Calculated properties

compound; space group; functional; result
C16H12CdN10O6; P-1; r2SCAN+rVV10; "N 2p electron count per atom (filled states) 3.1; DOS-weighted average of E − E_VBM over occupied N 2p states -4.31 eV; H 1s electron count per atom (filled states) 0.7; DOS-weighted average of E − E_VBM over occupied H 1s states -5.34 eV"
CsBi(SO4)2; R-3; DFT-r2SCAN; "Cs 5p electron count per atom (filled states) 6.0; DOS-weighted average of E − E_VBM over occupied Cs 5p states -5.46 eV; Bi 6s electron count per atom (filled states) 1.9; DOS-weighted average of E − E_VBM over occupied Bi 6s states -8.04 eV; Bi 6p electron count per atom (filled states) 1.1; DOS-weighted average of E − E_VBM over occupied Bi 6p states -5.34 eV"
Ir8In; I4/mmm; DFT-r2SCAN; "Ir 5d electron count per atom (filled states) 7.9; EF-referenced center of mass of the occupied Ir 5d partial DOS -3.74 eV; In 5s electron count per atom (filled states) 1.1; EF-referenced center of mass of the occupied In 5s partial DOS -7.64 eV; In 5p electron count per atom (filled states) 2.4; EF-referenced center of mass of the occupied In 5p partial DOS -4.85 eV"
Sr2Ir2Si; C2/c; DFT-r2SCAN; "Ir 5d electron count per atom (filled states) 8.4; EF-referenced center of mass of the occupied Ir 5d partial DOS -2.49 eV; Si 3p electron count per atom (filled states) 3.0; EF-referenced center of mass of the occupied Si 3p partial DOS -3.74 eV"
Cs2AmCl4; I4/mmm; r2SCAN+rVV10; "Cs 5p electron count per atom (filled states) 6.0; DOS-weighted average of E − E_VBM over occupied Cs 5p states -10.51 eV; Am 6d electron count per atom (filled states) 1.1; DOS-weighted average of E − E_VBM over occupied Am 6d states -5.86 eV; Am 5f electron count per atom (filled states) 7.0; DOS-weighted average of E − E_VBM over occupied Am 5f states -0.29 eV"
Hf3CN2; Immm; DFT-r2SCAN; "Hf 5d electron count per atom (filled states) 2.4; EF-referenced center of mass of the occupied Hf 5d partial DOS -4.58 eV; C 2p electron count per atom (filled states) 3.4; EF-referenced center of mass of the occupied C 2p partial DOS -4.13 eV; N 2p electron count per atom (filled states) 4.2; EF-referenced center of mass of the occupied N 2p partial DOS -5.53 eV"
Pb3Cd3(BO3)4; P63/m; DFT-r2SCAN; "B 2p electron count per atom (filled states) 1.0; DOS-weighted average of E − E_VBM over occupied B 2p states -4.53 eV; O 2p electron count per atom (filled states) 5.0; DOS-weighted average of E − E_VBM over occupied O 2p states -2.98 eV"
Ba3Al2Bi4; C2/c; r2SCAN+rVV10; "Ba 5p electron count per atom (filled states) 6.0; DOS-weighted average of E − E_VBM over occupied Ba 5p states -14.12 eV; Al 3p electron count per atom (filled states) 1.9; Bi 6s electron count per atom (filled states) 1.7; DOS-weighted average of E − E_VBM over occupied Bi 6s states -10.63 eV; Bi 6p electron count per atom (filled states) 4.3"
Ca2ScRh4Sb3; P-4m2; DFT-r2SCAN; "Sc 3d electron count per atom (filled states) 1.8; EF-referenced center of mass of the occupied Sc 3d partial DOS -2.34 eV; Rh 4d electron count per atom (filled states) 8.6; EF-referenced center of mass of the occupied Rh 4d partial DOS -2.58 eV; Sb 5s electron count per atom (filled states) 1.6; EF-referenced center of mass of the occupied Sb 5s partial DOS -10.33 eV"
BaB2Se4; I4/m; DFT-r2SCAN; "Ba 5p electron count per atom (filled states) 6.0; DOS-weighted average of E − E_VBM over occupied Ba 5p states -13.12 eV; B 2p electron count per atom (filled states) 2.3; Se 4p electron count per atom (filled states) 4.5; DOS-weighted average of E − E_VBM over occupied Se 4p states -2.45 eV"
CrNi12In3; P4/mmm; DFT-r2SCAN; "Cr 3d electron count per atom (filled states) 5.1; EF-referenced center of mass of the occupied Cr 3d partial DOS -2.52 eV; Ni 3d electron count per atom (filled states) 8.9; EF-referenced center of mass of the occupied Ni 3d partial DOS -1.84 eV; In 5s electron count per atom (filled states) 1.3; EF-referenced center of mass of the occupied In 5s partial DOS -6.73 eV"
CaPtCuGa2; I-4m2; DFT-r2SCAN; "Ga 4p electron count per atom (filled states) 2.6; EF-referenced center of mass of the occupied Ga 4p partial DOS -3.00 eV"
C7H16AgB11N4; P-1; r2SCAN+rVV10; "Ag 4d electron count per atom (filled states) 9.8; DOS-weighted average of E − E_VBM over occupied Ag 4d states -0.99 eV; B 2p electron count per atom (filled states) 2.3; DOS-weighted average of E − E_VBM over occupied B 2p states -2.78 eV; C 2p electron count per atom (filled states) 2.6; DOS-weighted average of E − E_VBM over occupied C 2p states -5.29 eV"
C4H6I2S3; P2_1/c; r2SCAN+rVV10; "C 2p electron count per atom (filled states) 3.2; H 1s electron count per atom (filled states) 0.7; DOS-weighted average of E − E_VBM over occupied H 1s states -5.64 eV; S 3p electron count per atom (filled states) 4.0; I 5p electron count per atom (filled states) 5.1; DOS-weighted average of E − E_VBM over occupied I 5p states -1.41 eV"
LiBa2NpO6; C2/m; DFT-r2SCAN; "O 2p electron count per atom (filled states) 4.8; DOS-weighted average of E − E_VBM over occupied O 2p states -1.97 eV"
PtInF6; P-1; DFT-r2SCAN; "Pt 5d electron count per atom (filled states) 7.8; DOS-weighted average of E − E_VBM over occupied Pt 5d states -2.71 eV; In 5s electron count per atom (filled states) 0.4; DOS-weighted average of E − E_VBM over occupied In 5s states -6.85 eV; In 5p electron count per atom (filled states) 0.5; DOS-weighted average of E − E_VBM over occupied In 5p states -5.37 eV"
Mn2Fe2Ru; C2/m; DFT-r2SCAN; "Mn 3d electron count per atom (filled states) 5.6; EF-referenced center of mass of the occupied Mn 3d partial DOS -2.75 eV; Fe 3d electron count per atom (filled states) 6.7; EF-referenced center of mass of the occupied Fe 3d partial DOS -2.61 eV; Ru 4d electron count per atom (filled states) 7.5; EF-referenced center of mass of the occupied Ru 4d partial DOS -2.74 eV"
U4Ru7As6; Im-3m; DFT-r2SCAN; "U 6d electron count per atom (filled states) 2.8; U 5f electron count per atom (filled states) 2.9; EF-referenced center of mass of the occupied U 5f partial DOS -0.92 eV; Ru 4d electron count per atom (filled states) 7.2; EF-referenced center of mass of the occupied Ru 4d partial DOS -2.71 eV; As 4s electron count per atom (filled states) 1.4"
RbEu4F10; I4/mmm; DFT-r2SCAN; "F 2p electron count per atom (filled states) 5.6; EF-referenced center of mass of the occupied F 2p partial DOS -6.61 eV"
Sr4CaMn2O6S2; P-4m2; DFT-r2SCAN; "Mn 3d electron count per atom (filled states) 5.0; EF-referenced center of mass of the occupied Mn 3d partial DOS -3.46 eV; O 2p electron count per atom (filled states) 5.2; EF-referenced center of mass of the occupied O 2p partial DOS -3.58 eV; S 3p electron count per atom (filled states) 5.4; EF-referenced center of mass of the occupied S 3p partial DOS -2.65 eV"
Pd8ZnBi2; C2/m; DFT-r2SCAN; "Bi 6p electron count per atom (filled states) 3.0; EF-referenced center of mass of the occupied Bi 6p partial DOS -4.02 eV"
Ca2Ni4AlP3; P-4m2; DFT-r2SCAN; "Ni 3d electron count per atom (filled states) 8.9; EF-referenced center of mass of the occupied Ni 3d partial DOS -2.27 eV; Al 3p electron count per atom (filled states) 2.4; P 3p electron count per atom (filled states) 4.1; EF-referenced center of mass of the occupied P 3p partial DOS -4.38 eV"
NaGeO(AsO4); C2/c; DFT-r2SCAN; "As 4p electron count per atom (filled states) 1.2; DOS-weighted average of E − E_VBM over occupied As 4p states -5.20 eV; O 2p electron count per atom (filled states) 5.0; DOS-weighted average of E − E_VBM over occupied O 2p states -2.66 eV"
In4Sn5Bi; P4/mmm; DFT-r2SCAN; "In 5s electron count per atom (filled states) 1.4; EF-referenced center of mass of the occupied In 5s partial DOS -4.41 eV; In 5p electron count per atom (filled states) 1.7; EF-referenced center of mass of the occupied In 5p partial DOS -4.10 eV; Sn 5s electron count per atom (filled states) 1.7; EF-referenced center of mass of the occupied Sn 5s partial DOS -6.47 eV"